a Ni$_3$Si/Si(001) Schottky junction, with interfacial Er was studied in r²SCAN, where its interface energy equals 0.21 J m-2.
a PdIn/Ge(110) Schottky junction was studied in r²SCAN, where its interface energy equals 0.72 J m-2.
a HfH$_2$/Si(111) Schottky junction was studied in r²SCAN, where its interface energy equals 0.88 J m-2.
Within r²SCAN, a PtSn$_4$/AlGaAs$_2$(001) Schottky junction is found to have an interface energy of 0.68 J m-2.
Ca on Si(110) was studied in r²SCAN, where its interface energy equals -0.85 J m-2.
Fe3Ge on Ge(001) was studied in r²SCAN, where its interface energy equals 1.97 J m-2.
a Ti$_3$Au/c-BN(110) Schottky junction was studied in r²SCAN, where its interface energy equals 2.80 J m-2.
a Rh$_2$Ge/Cd$_2$SeTe(110) Schottky junction was studied in r²SCAN, where its interface energy equals 1.03 J m-2.
Within r²SCAN, a HfGa$_2$/Ge(001) Schottky junction is found to have an interface energy of 0.74 J m-2.
Ti2Pd on β-Ga2O3(001) was studied in r²SCAN, where its interface energy equals -2.97 J m-2.
a PdGa/Ga$_2$AsP(110) Schottky junction was studied in r²SCAN, where its interface energy equals 1.19 J m-2.
Within r²SCAN, a HfMo$_2$/3C-SiC(110) Schottky junction is found to have an interface energy of 1.84 J m-2.
a MgY/3C-SiC(001) Schottky junction was studied in r²SCAN, where its interface energy equals 1.11 J m-2.
a Rh$_2$Sb/Ge(001) Schottky junction was studied in r²SCAN, where its interface energy equals 0.23 J m-2.
Within r²SCAN, ScNi on c-BN(001) is found to have an interface energy of 2.51 J m-2.
Y3Ge5 on ZnTe(110) was studied in r²SCAN, where its interface energy equals -0.13 J m-2.